compound & space group & theory & remark & result \\
\hline
SbNbO$_{4}$ & Cmc2$_{1}$, orthorhombic & SevenNet-l3i5 (machine-learned potential) & - & conventional cell volume (24 atoms) 352.0 Å³ \\
TiPtNiHg & I-4m2, tetragonal & SevenNet-0 (machine-learned potential) & doubtful: it relaxed to a cell whose proportions differ from the given one's by over 8% & unit cell volume (Z = 2) 125.3 Å³ \\
ZrTiSSe$_{3}$ & Cm, monoclinic & rVV10 & - & cell volume (12 atoms) 284.7 Å³ \\
rock-salt YS & - & DFT-LDA & - & unit cell volume 159.0 Å³; number of formula units Z 4 \\
MgGeTe$_{2}$ & P4/mmm, tetragonal & r2SCAN meta-GGA & - & conventional cell volume 105.7 Å³; number of formula units Z 1 \\
Ti2Cu2In & I4/mmm & r2SCAN meta-GGA & - & volume of the conventional unit cell 156.8 Å³; number of formula units Z 2; volume per atom 15.68 Å³ \\
CdSnBi$_{2}$ & I-42d, tetragonal & MS-B86bl & - & conventional cell volume 615.6 Å³; number of formula units Z 4 \\
Y4Co2Pd & C2/m & GGA-PBEsol & - & unit cell volume 293.4 Å³; number of atoms in the cell 14 \\
ZrSnSSe$_{3}$ & P3m1, trigonal & r²SCAN+D3(BJ) & - & unit-cell volume (6 atoms) 151.4 Å³ \\
GdCuSi$_{2}$ & Cmcm, orthorhombic & r2SCAN meta-GGA & - & volume of the conventional unit cell 272.5 Å³; number of formula units Z 4 \\
Al2SeS & P63mc & MACE-MPA-0+D3(BJ) (machine-learned potential) & - & unit-cell volume 186.6 Å³; number of formula units Z 2 \\
BeAl2VO6 & Pnma & r²SCAN+U & - & cell volume V (40 atoms) 345.6 Å³ \\